Calculated properties

Calculations on MgYScHfO6 (R3) with DFT (PBEsol) yield a cell volume V (hexagonal axes) of 360.9 Å³ and a number of atoms in the cell of 30.
Calculations on trigonal SrBi2O6 (P-31m, #162) with r2SCAN+rVV10 yield a cell volume V (Z = 1) of 142.0 Å³.
With DFT (PBEsol), we obtain for hexagonal Co6BPb2 (P-62m, #189) a cell volume V (9 atoms) of 116.9 Å³.
Calculations on InAlGa2As2Sb2 (Pm) with DFT (PBEsol) yield a cell volume V of 216.2 Å³ and a number of formula units Z of 1.
Calculations on orthorhombic OsRhPtNi (Pmmm, #47) with MACE-MPA-0 (machine-learned potential) yield a cell volume V (4 atoms) of 55.26 Å³ and a volume per atom of 13.82 Å³.
Calculations on In (Im-3m) with DFT (PBE) yield a cell volume V of 55.80 Å³ and a number of atoms in the cell of 2.
Calculations on tetragonal Sr2AlSi2O6N (P-421m, #113) with r2SCAN+rVV10 yield a cell volume V (24 atoms) of 317.0 Å³.
Calculations on rhombohedral H6O2ICl (R3m, #160) with rVV10 yield a cell volume V (hexagonal axes) of 413.5 Å³ and a number of atoms in the cell of 30.
Calculations on trigonal AgAlO2 (silver aluminate) (P3m1, #156) with DFT-LDA yield a cell volume V (4 atoms) of 47.34 Å³.
Calculations on KLiTa2O6 (R3) with SevenNet-l3i5 (machine-learned potential) yield a cell volume V (hexagonal axes, 30 atoms) of 386.6 Å³.
With SevenNet-0 (machine-learned potential), we obtain for CoNiGeSi (Pmc21) a cell volume V (Z = 2) of 100.6 Å³.
With DFT (PBEsol), we obtain for Rh2CoAl3 (P4/mmm) a cell volume V of 75.19 Å³, a number of formula units Z of 1 and a volume per atom of 12.53 Å³.
With DFT (PBEsol), we obtain for Ga4PAs2Sb (P-4m2) a cell volume V (8 atoms) of 186.8 Å³.
With r2SCAN meta-GGA, we obtain for tetragonal EuRuRhGe2 (I-4m2, #119) a cell volume V (Z = 2) of 184.2 Å³.
Calculations on Fe3PtAl4 (P4/mmm) with MACE-MPA-0 (machine-learned potential) yield a cell volume V (Z = 1) of 99.19 Å³.
Calculations on trigonal SrMg2Bi2 (P-3m1, #164) with r2SCAN+rVV10 yield a cell volume V (5 atoms) of 158.2 Å³.
Calculations on TiAlGe (Cmcm) with r2SCAN meta-GGA yield a cell volume V (Z = 4) of 188.4 Å³.
With HSE06 hybrid DFT, we obtain for Zn4STe3 (Cm) a cell volume V of 424.8 Å³, a number of formula units Z of 2 and a volume per atom of 26.55 Å³.
Calculations on K2PtH4 (P42/mnm) with r2SCAN meta-GGA yield a cell volume V (Z = 2) of 252.7 Å³ and a volume per atom of 18.05 Å³.
With DFT (PBEsol), we obtain for tetragonal Pd5CuAg4 (P4/mmm, #123) a cell volume V of 150.1 Å³, a number of atoms in the cell of 10 and a volume per atom of 15.01 Å³.
With SevenNet-l3i5 (machine-learned potential), we obtain for orthorhombic NbSnSi4Ge6 (C222, #21) a cell volume V of 565.9 Å³ and a number of formula units Z of 2.
With DFT (PBE), we obtain for Nb3Sn (P63/mmc) a cell volume V of 155.2 Å³ and a number of atoms in the cell of 8.
With SevenNet-l3i5 (machine-learned potential), we obtain for rhombohedral GaAlS3 (R-3, #148) a cell volume V (hexagonal axes, 30 atoms) of 543.1 Å³.
With r2SCAN+rVV10, we obtain for orthorhombic CuSn3O4 (Amm2, #38) a cell volume V of 270.5 Å³ and a number of atoms in the cell of 16.
With PET-OMat-S (machine-learned potential), we obtain for GeSi3C3Sn (Amm2) a cell volume V (16 atoms) of 228.4 Å³.
Calculations on tetragonal Ag2CdSiTe4 (I-42m, #121) with vdW-DF3-opt2 yield a cell volume V (Z = 2) of 499.7 Å³.
Calculations on orthorhombic InB7N8 (Amm2, #38) with vdW-DF2 yield a cell volume V of 349.2 Å³ and a number of formula units Z of 2.
With r2SCAN meta-GGA, we obtain for tetragonal Ti4Nb3 (I4/mmm, #139) a cell volume V of 247.5 Å³ and a number of atoms in the cell of 14.
Calculations on Pd2P4SO11 (P2) with r2SCANh yield a cell volume V (18 atoms) of 262.2 Å³ and a volume per atom of 14.57 Å³.
With r2SCAN+rVV10, we obtain for Sc4SiTe3 (P2/c) a cell volume V (16 atoms) of 386.2 Å³.
With r2SCAN meta-GGA, we obtain for cubic ordered In0.125Ga0.875Sb (F-43m, #216) a cell volume V of 1895 Å³, a number of atoms in the cell of 64 and a volume per atom of 29.60 Å³.
Calculations on MgZn3O4 (Pm) with rigid-ion Morse (force field) yield a cell volume V of 93.88 Å³ and a number of formula units Z of 1.